{"formula": "alpha-Si3N4", "sg": "P31c", "case": "B on N's site, site 2a at 0 0 0.29, in the growth that favours it most", "xc": "r2SCAN with HSE06 band edges", "formation energy at the VBM for charge state +2 [eV]": 1.56, "formation energy at the VBM for charge state +1 [eV]": 1.67, "formation energy at the VBM for charge state 0 [eV]": 2.41, "formation energy at the VBM for charge state -1 [eV]": 6.32, "formation energy at the VBM for charge state -2 [eV]": 11.35}
{"formula": "WO3", "sg": "Pm-3m", "case": "O 1s core level, reference: IrO2, in space group 136", "xc": "r²SCAN", "core-level binding energy referenced to the VBM [eV]": 528.04, "chemical shift of the core level [eV]": -1.96, "core-level shift excluding final-state screening [eV]": -2.82, "screening contribution to ΔEB [eV]": 0.87}
{"formula": "tetragonal Pd2Ni", "sg": "I4/mmm", "case": "+2% uniaxial strain parallel to [001]", "xc": "OFR2", "average DOS within approximately ±0.2 eV of the Fermi level [states/eV per atom]": 1.211, "mean Fermi speed [10⁵ m/s]": 3.273, "spin polarization near the Fermi level [%]": -69.35, "highest spin magnetic moment among all atomic sites [μ_B]": 0.918}
{"formula": "monoclinic ZrO2", "case": "pair made of O-site N and Zr-site Sc", "xc": "r²SCAN", "metastable E(-/2-) - E_VBM [eV]": 1.22}
{"formula": "NbVW6", "sg": "P4/mmm", "xc": "r²SCAN", "density of states at the Fermi energy [per eV per atom]": 0.39}
{"formula": "hexagonal Sc3In", "xc": "r2SCAN+D4", "unit cell dimension a [angstrom]": 6.381, "lattice constant c [angstrom]": 5.198, "experiment": "a = 6.421 Å (Ni3Sn type)"}
{"formula": "monoclinic CaGe3Se4", "sg": "Pm", "xc": "r2SCAN+rVV10", "cell volume per atom [Å^3/atom]": 24}
{"formula": "orthorhombic K2TlCuBr5", "sg": "Cmc21", "xc": "r2SCAN+U+rVV10", "electric field gradient Vzz at Tl [×10²¹ V/m²]": -6.65, "EFG asymmetry (Tl)": 0.16, "electric field gradient Vzz at Cu [×10²¹ V/m²]": 2.56, "EFG asymmetry (Cu)": 0.14, "magnitude of CQ(Cu) [MHz]": 13.6, "highest Cu NQR frequency [MHz]": 6.84}
{"formula": "orthorhombic Ba2CuWO6", "sg": "Cmc21", "case": "temperature: 300", "xc": "Boltzmann equation in the hybrid HSE06", "mode-averaged phonon linewidth normalized by frequency at 300 K with the HSE06 hybrid functional [%]": 3.3, "wave-like tunneling fraction of κL at 300 K from the Boltzmann transport equation with HSE06 [%]": 19.83}
{"formula": "rhombohedral TlRhF6", "sg": "R-3", "xc": "N12", "remark": "doubtful: it includes the strain energy of another functional's geometry", "E_form [eV per atom]": -1.7}
{"formula": "tetragonal TlInF2", "sg": "P4mm", "xc": "r2SCAN+rVV10", "calculated monolayer bandgap Eg [eV]": 2.13, "calculated smallest direct gap of the isolated layer [eV]": 2.98}
{"formula": "Fm-3m YH2(111) on Cmcm Hf3AlN(001)", "xc": "r2SCAN+rVV10", "work of separation [J/m^2]": 1.85, "minimum atom–atom distance between film and substrate [angstrom]": 1.93, "ΔΦ (film relative to the substrate) [eV]": -1.16}
{"formula": "orthorhombic Mg3Nb2O8", "sg": "Cmce", "xc": "r²SCAN", "B/G": 1.82, "speed of sound (longitudinal) [km/s]": 6.81, "vt [km/s]": 3.83, "mean sound velocity vm [km/s]": 4.26, "ΘD [K]": 555, "theoretical minimum κL [W/m-K]": 1.5}
{"formula": "AgPdRhF6", "sg": "P42nm", "xc": "r²SCAN", "energy offset ΔE to the next same-spin valence band [eV]": 0.00}
{"formula": "HfSi contact on InGaAs2 (110)", "xc": "r²SCAN", "energy per unit interface area [J/m^2]": 1.00}
{"formula": "monoclinic Mg3Ag6Zn", "sg": "P21/m", "xc": "r²SCAN", "first-neighbor distance r(Ag–Zn) [angstrom]": 2.69, "first-neighbor distance r(Mg–Ag) [angstrom]": 2.76, "NN Ag–Ag separation [angstrom]": 2.82}
{"formula": "cubic Ti2MoAu", "sg": "Fm-3m", "xc": "HSE", "E_form [eV per atom]": -0.3}
{"formula": "rhombohedral BiAlO3", "sg": "R3m", "case": "(11-20)-oriented surface, terminated by O over BiAlO, from the bulk band edges", "xc": "r²SCAN", "surface IP [eV]": 6.3}
{"formula": "trigonal Bi2SbTe3", "sg": "P-3m1", "case": "antimony-121 Mössbauer spectra", "xc": "r2SCAN+rVV10", "δ(Sb) relative to InSb [mm/s]": -6.22, "quadrupole coupling eQV_zz at the Sb site [mm/s]": 0.31}
{"formula": "tetragonal Sr2NpO2N2", "sg": "I4/mmm", "xc": "r²SCAN", "calculated Eg (direct) [eV]": 1.33, "calculated energy gap including spin-orbit interaction [eV]": 0.98}
{"formula": "tetragonal MoCo2Zn", "sg": "P4/mmm", "xc": "r²SCAN", "compression modulus [GPa]": 169}
{"formula": "orthorhombic In2SnSe", "sg": "Pmn21", "xc": "r²SCAN", "total-energy difference E − E(ordered I-42d) [meV per atom]": 26.91}
{"formula": "orthorhombic Fe2Mo3O8", "sg": "Cmc21", "xc": "r2SCAN+U", "E_hull [meV per atom]": 94, "crystal density [g cm⁻³]": 5.98, "experiment": "Fe2Mo3O8 (kamiokite, P63mc): density 6.02 g/cm³ (X-ray density from cell)"}
{"formula": "tetragonal Ca2IrPd3Sn4", "sg": "P-4m2", "xc": "r²SCAN", "unscreened plasma frequency [eV]": 4.44, "root mean square (RMS) electron velocity on the Fermi surface [×10⁵ m/s]": 6.35, "ρλ [×10⁻¹⁶ Ω m²]": 16.6, "ωp,min [eV]": 1.77, "plasma frequency along the direction where it is highest [eV]": 5.29, "resistivity–mean free path product along the best axis [×10⁻¹⁶ Ω m²]": 11.6}
{"formula": "orthorhombic Y3IrO", "sg": "Cmcm", "xc": "r²SCAN", "number of electrons outside the atoms per formula unit": 0.09}
{"formula": "hexagonal ZrZn3", "sg": "P63/mmc", "case": "(0001)-oriented surface", "xc": "r²SCAN", "E_vac − EF [eV]": 3.8}
{"formula": "monoclinic Pt4AlGe3", "sg": "Pm", "xc": "GGA-PBEsol", "compression modulus [GPa]": 171}
{"formula": "Ag3Co2Cl8", "sg": "C2/m", "xc": "HSE", "calculated energy gap for one spin direction [eV]": 3.57}
{"formula": "IrAgZnGa", "sg": "F-43m", "case": "on the lattice of IrRhZnGa", "xc": "GGA-PBEsol", "average DOS within approximately ±0.2 eV of the Fermi level [states/eV per atom]": 0.359, "mean Fermi speed [10⁵ m/s]": 8.519, "GH [GPa]": 46.83, "Hill-averaged Young's modulus [GPa]": 132.3, "C11 [GPa]": 264.8, "C12 [GPa]": 246.6}
{"formula": "monoclinic RbSr2AsI2", "sg": "C2/m", "xc": "r²SCAN", "E_form [eV per atom]": -1.5}
{"formula": "rock-salt NiO (100) covered by B2 NdCd (100)", "xc": "r2SCAN+rVV10 with HSE06 band edges", "remark": "this method failed a lab check: a barrier's change between two metals on one substrate; 4f levels left out", "n-type Schottky barrier height [eV]": 2.38, "p-type Schottky barrier height [eV]": 2.25}
{"formula": "tetragonal Ba2Pt4Zn3Sn", "sg": "P-4m2", "xc": "r²SCAN", "remark": "elastically unstable", "crystal density [g cm⁻³]": 10.6}